First-principles data

We ran DFT (PBE) on zinc blende germanium carbide in F-43m and found that its cell volume (8 atoms) is 97.66 Å³.
When Mg6CdO7 in I4/mmm is calculated with SevenNet-0 (machine-learned potential), the volume of the unit cell is 291.8 Å³ and the number of formula units Z is 2.